First-principles data

When Zn₃InAlN₄ (space group P2₁/c) is calculated with DFT-r2SCAN, the volume of the unit cell is 415.8 Å³ and the number of formula units Z is 4.
When K₂CdNpS₄ (space group P2/m) is calculated with r2SCAN+rVV10, the cell volume (Z = 1) is 201.0 Å³.
We ran DFT-r2SCAN on CuZnGa (space group F-43m) and found that its unit cell volume is 186.0 Å³ and its number of atoms in the cell is 12.
We ran DFT-PBEsol on Ga2SbAs (space group Cmmm) (remark: doubtful: two programs disagree under PBEsol) and found that its unit-cell volume (16 atoms) is 435.2 Å³ and its volume per atom is 27.20 Å³.
When BeGa₂Te₃Se (space group P1) is calculated with DFT-HSE06, the unit-cell volume is 190.3 Å³ and the number of atoms in the cell is 7.
We ran DFT-r2SCAN on Ca₃Pd₂ (space group R3̄) and found that its unit cell volume (hexagonal axes, Z = 9) is 1163 Å³.
We ran r2SCAN+rVV10 on Ag₂ZnSiTe₄ (space group I4̄) and found that its conventional cell volume (16 atoms) is 470.6 Å³.
When V₅Cr₄Ni (space group P4/mmm) is calculated with DFT-r2SCAN, the conventional cell volume (Z = 1) is 126.0 Å³ and the volume per atom is 12.60 Å³.
When Ag₆Al (space group C2/m) is calculated with EAM (force field), the unit cell volume (14 atoms) is 237.5 Å³.
When NaTl₂InBr₆ (space group R3̄) is calculated with r2SCAN+rVV10, the conventional cell volume (hexagonal axes) is 945.9 Å³ and the number of formula units Z is 3.
When Ca₂P (space group Pnnm) is calculated with HSE12s, the conventional cell volume (6 atoms) is 194.2 Å³.
We ran PBE+D3(BJ) on In₂B₄N₅As (space group P3m1) and found that its unit cell volume is 138.1 Å³ and its number of atoms in the cell is 12.
We ran DFT-r2SCAN on Ge₂C (space group I4̄m2) and found that its volume of the conventional unit cell is 180.7 Å³ and its number of formula units Z is 4.
When Ba₄Y₂ScInSe₁₀ (space group Cm) is calculated with PET-OMat-S (machine-learned potential), the cell volume V (36 atoms) is 1112 Å³.
When In4GaP3Sb2 (space group R3m) is calculated with PET-OMAD-S (machine-learned potential), the unit cell volume (hexagonal axes) is 831.9 Å³ and the number of atoms in the cell is 30.
When TlMnF₄ (space group C2/c) is calculated with r2SCAN+U, the volume of the unit cell (24 atoms) is 362.6 Å³.
When PtPdSn (space group C2/m) is calculated with DFT-PBEsol, the unit cell volume is 200.8 Å³ and the number of atoms in the cell is 12.
When U4Co7Si6 (space group Im-3m) is calculated with DFT-r2SCAN, the unit cell volume is 518.8 Å³ and the number of atoms in the cell is 34.
We ran DFT-PBEsol on KCdCl₂Br (space group P4/mmm) and found that its cell volume V (5 atoms) is 144.4 Å³ and its volume per atom is 28.89 Å³.
When TaS₂I₂ (space group P1̄) is calculated with HSE06+D3, the cell volume (10 atoms) is 267.0 Å³.
We ran rev-vdW-DF2 on tetragonal TlInSe₂ (space group I4/mcm) and found that its volume of the unit cell (Z = 4) is 451.7 Å³.
We ran DFT-PBEsol on ThPt₂ (space group I4/mmm) and found that its unit cell volume (12 atoms) is 245.8 Å³.
We ran DFT-r2SCAN on W₂CrCu₃ (space group P4mm) and found that its cell volume V is 1056 Å³ and its number of atoms in the cell is 78.
We ran revTPSS on Ta₃Pd (space group Cmmm) and found that its unit cell volume (8 atoms) is 134.7 Å³ and its volume per atom is 16.84 Å³.
We ran DFT-HSE06 on Cd₃HgSb₄As₂P₂ (space group Cm) and found that its unit cell volume (24 atoms) is 591.5 Å³.
When NpB₆O₁₂ (space group R3̄) is calculated with DFT-r2SCAN, the unit cell volume (hexagonal axes) is 645.2 Å³ and the number of formula units Z is 3.
We ran DFT-PBEsol on VFe₃ (space group I4/mmm) (remark: doubtful) and found that its cell volume V is 90.60 Å³, its number of formula units Z is 2 and its volume per atom is 11.32 Å³.
When CaHg₂ (space group Imma) is calculated with DFT-r2SCAN (remark: doubtful), the volume of the conventional unit cell (Z = 4) is 302.9 Å³.
We ran GFN1-xTB (tight binding) on Ag₇Ga (space group Pmmm) and found that its conventional cell volume (Z = 1) is 149.7 Å³.
When Nb₆SnSb (space group Pm3̄) is calculated with DFT-PBE, the conventional cell volume (Z = 1) is 149.8 Å³.
When PdBi (space group Pmma) is calculated with rev-vdW-DF2, the volume of the conventional unit cell (8 atoms) is 182.3 Å³.
When ZrNiCuAl (space group P6₃mc) is calculated with DFT-r2SCAN, the unit-cell volume (8 atoms) is 118.9 Å³ and the volume per atom is 14.87 Å³.